DFT results

(0001)-oriented As6Sn5 surface in R3m, no. 160 by RPBE → adsorption energy of COOH by RPBE 0.70 eV